{"formula": "FeCo3 intermetallic", "sg": "Fm-3m, cubic", "xc": "r2SCAN", "maximum local magnetic moment [μ_B]": 2.94, "net magnetization [T]": 2.24, "magnitude of the spin polarization at the Fermi level [%]": 71, "min(E_non-FM) − EFM [meV per magnetic atom]": 289}
{"formula": "HgBa2O2Br2 (010) surface", "sg": "C2/m, monoclinic", "case": "film thickness 10.6 Å", "xc": "HSE06", "surface energy [J m-2]": 0.42}
{"formula": "CaGa4 intermetallic", "sg": "I4/mmm, tetragonal", "xc": "r2SCAN", "unscreened Drude plasma frequency ħω_p [eV]": 5.07, "minimum unscreened ħω_p over polarizations [eV]": 2.93, "lowest plasmon frequency [eV]": 13.42, "solar absorptivity of the opaque material [%]": 37, "fraction of daylight transmitted by a 10-nm-thick film [%]": 13, "width of the energy range where the principal components of Re ε differ in sign [eV]": 0.28}
{"formula": "TiSi (titanium silicide)", "sg": "P63/mmc, hexagonal", "xc": "PET-OMAD-S (machine-learned potential)", "lowest optical-branch frequency at the BZ center (negative for an imaginary mode) [cm⁻¹]": 170.1}
{"formula": "ordered BiSI0.75Cl0.25", "sg": "P3m1, trigonal", "xc": "SOGGA", "direction-averaged optical dielectric constant": 8.637, "zero-frequency electronic refractive index (directional average)": 2.939}
{"formula": "LiSrTiF6 (lithium strontium titanium fluoride)", "sg": "Cc, monoclinic", "xc": "r2SCAN+U", "distance to the convex hull [meV/atom]": 18, "mass per unit volume [g/cm^3]": 3.43}
{"formula": "Hf2Pt2Co2ZnGa", "sg": "P-4m2", "case": "at 3 GPa", "xc": "r2SCAN", "magnetization M [μ_B/atom]": 0.38}
{"formula": "anapaite (Ca2Fe(PO4)2·4H2O)", "case": "(001)-oriented surface, outermost layer O, subsurface OH, from the bulk band edges", "xc": "HSE06", "E_vac − E_VBM [eV]": 6.29}
{"formula": "BiSe2", "sg": "Ibam", "xc": "HSE06", "calculated band-gap energy [eV]": 0.00}
{"formula": "Cu5In intermetallic", "sg": "P4/mmm, tetragonal", "xc": "r2SCAN", "unscreened Drude plasma frequency ħω_p [eV]": 8.25, "minimum unscreened ħω_p over polarizations [eV]": 8.07, "lowest plasmon frequency [eV]": 12.22, "−Re(ε)/Im(ε) at a wavelength of 633 nm": 1.5, "solar absorptivity of the opaque material [%]": 21, "fraction of daylight transmitted by a 10-nm-thick film [%]": 40}
{"formula": "P21/c As2Se3(010) on P-3m1 SrMg2Bi2(0001)", "xc": "r2SCAN+rVV10", "ideal work of separation (W_sep) [J m-2]": 0.58, "shortest interfacial contact distance [angstrom]": 2.67, "interface dipole potential step ΔV [eV]": 0.41}
{"formula": "NiAs-type SnPt", "xc": "HSE06", "lowest optical-branch frequency at the BZ center (negative for an imaginary mode) [cm⁻¹]": 78.58}